Computed values

We ran DFT (r2SCAN) on Zn₃Pt₁₂Mn (P4/mmm) and found that its N(EF) including spin-orbit coupling is 0.84 per eV per atom and its cohesive energy with SOC is 4.72 eV per atom. When amorphous B57N31H12 at 2.640 g/cm³ is calculated with r2SCAN+rVV10 (remark: a learned potential made the glass; this method failed its lab check; its conductivities tend to be low), the κAF at 600 K is 2.78 W/(m K). We ran DFT (r2SCAN) on LaBS₃ (C2/m) and found that its elastic modulus c11 is 72.5 GPa, its elastic modulus c12 is 36.3 GPa, its elastic modulus c13 is 58.5 GPa, its elastic modulus c22 is 160 GPa, its elastic modulus c23 is 51.2 GPa and its elastic modulus c33 is 102 GPa. We ran r2SCAN+rVV10 on CrAlS₃ (Cmc2₁) and found that its rate of change of the band gap with pressure is -47.4 meV/GPa, its calculated dE_g/d ln V is 1.79 eV, its calculated V(∂Eg^dir/∂V) is -0.14 eV, its fractional change in magnetic moment per fractional change in volume is 0.16 and its bulk modulus of elasticity is 37.7 GPa.